## Ba₆Mg₆AsP₅H₆ in P31m
mBEEF results
volume of the conventional unit cell (24 atoms): 523.9 Å³
volume per atom: 21.83 Å³

## CdSiN₂ in I4̄m2
DFT-LDA results
unit cell volume: 142.7 Å³
number of formula units Z: 2
volume per atom: 17.84 Å³

## Pt4SiGe in Imma
vdW-DF3-opt2 results
conventional cell volume: 372.0 Å³
number of formula units Z: 4
volume per atom: 15.50 Å³

## Ag₄Pt₅ in I4/mmm
PET-OMAD-S (machine-learned potential) results
volume of the unit cell (18 atoms): 281.2 Å³

## PbNbO₃ in Pm3̄m
DFT (PBEsol) results
volume of the conventional unit cell: 65.80 Å³
number of atoms in the cell: 5

## Al2Cl5F in I4/mmm
DFT (r2SCAN) results
unit cell volume: 356.7 Å³
number of formula units Z: 2
volume per atom: 22.30 Å³

## SrAlGeH in P3m1
DFT (PBEsol) results
unit cell volume: 75.06 Å³
number of atoms in the cell: 4

## RbGeIO₆ in P312
hybrid DFT (HSE06) results
unit cell volume: 141.5 Å³
number of formula units Z: 1

## niobium gallium carbide (Nb₂GaC) in R3̄m
PET-OMAD-S (machine-learned potential) results
cell volume (hexagonal axes, 12 atoms): 171.2 Å³

## Sc₂Ag₂AlGa in Amm2
DFT (r2SCAN) results
unit cell volume: 222.8 Å³
number of atoms in the cell: 12

## CoTcSb₂O₆ in R3
DFT (r2SCAN) results
conventional cell volume (hexagonal axes): 481.8 Å³
number of atoms in the cell: 30

## PtLi₃Sn₄ in P2/m
DFT-LDA results
unit cell volume: 163.6 Å³
number of atoms in the cell: 8